| Formula | Symmetry | System | measured | Functional | Result |
|---|---|---|---|---|---|
| TaVC2 | P-3m1 | - | - | MACE-MPA-0 (machine-learned potential) | wavenumber of the lowest-lying optical phonon at the Brillouin zone centre (negative if imaginary) 116.2 cm-1 |
| ordered NiS0.5Se0.5 | P-6m2 | - | - | DFT-PBE | wavenumber of the lowest-lying optical phonon at the Brillouin zone centre (negative if imaginary) 90.98 cm-1 |
| TiCuAl | I4mm | - | - | DFT-PBEsol | wavenumber of the lowest-lying optical phonon at the Brillouin zone centre (negative if imaginary) 187.5 cm-1; e-ph resistivity at 300 K (I ∥ ab) 24.76 μΩ cm; phonon-limited electrical resistivity ρ_c at 300 K 20.16 μΩ cm; electron-phonon coupling constant λ 0.261; electronic mean free path ℓ at 300 K 6.270 nm |
| InAl3AsBi3 | Cm | - | - | PET-OMat-S (machine-learned potential) | wavenumber of the lowest-lying optical phonon at the Brillouin zone centre (negative if imaginary) 24.17 cm-1 |
| In2AlP2As | I-4m2 | - | - | PET-OMat-S (machine-learned potential) | wavenumber of the lowest-lying optical phonon at the Brillouin zone centre (negative if imaginary) 56.46 cm-1; directionally averaged lattice thermal conductivity κ_L at 300 K 17.62 W/(m·K); lattice thermal conductivity perpendicular to the c axis at 300 K 20.38 W/(m·K); κ_l,avg (300 K, no isotope scattering) 17.64 W/(m·K) |
| L12 TaCo3 | Pm-3m | - | - | DFT-r2SCAN | wavenumber of the lowest-lying optical phonon at the Brillouin zone centre (negative if imaginary) 176.1 cm-1 |
| BAlP2 | R3m | - | - | DFT-PBEsol | wavenumber of the lowest-lying optical phonon at the Brillouin zone centre (negative if imaginary) 129.7 cm-1; average high-frequency dielectric constant 9.942; direction-averaged n(0) 3.153 |
| MoVC2 | R-3m | - | - | PET-OMAD-S (machine-learned potential) | wavenumber of the lowest-lying optical phonon at the Brillouin zone centre (negative if imaginary) -106.5 cm-1 |
| beryllium | P6_3/mmc | 5 GPa | Be (P63/mmc) at ambient pressure: resistivity = 3.58 μΩ cm (single crystal, along c, at standard temperature), electron–phonon coupling constant = 0.23 (by McMillan's formula, from Tc and Debye temperature, mu* = 0.1) | DFT-PBEsol | wavenumber of the lowest-lying optical phonon at the Brillouin zone centre (negative if imaginary) 483.9 cm-1; phonon-limited electrical resistivity ρ_c at 300 K 3.782 μΩ cm; electron-phonon coupling constant λ 0.158; electronic mean free path ℓ at 300 K 69.79 nm |
| D022 tantalum trialuminide | I4/mmm | -3.6% isotropic strain within the (110) plane | - | DFT-r2SCAN | wavenumber of the lowest-lying optical phonon at the Brillouin zone centre (negative if imaginary) 181.9 cm-1 |
| Zr3MoN4 | P-6m2 | - | - | SevenNet-0 (machine-learned potential) | wavenumber of the lowest-lying optical phonon at the Brillouin zone centre (negative if imaginary) 79.66 cm-1 |
| fluorite-type nickel disilicide | - | 8 GPa | - | DFT-r2SCAN | wavenumber of the lowest-lying optical phonon at the Brillouin zone centre (negative if imaginary) 347.0 cm-1; electron-phonon coupling constant λ 0.248; electronic mean free path ℓ at 300 K 15.68 nm |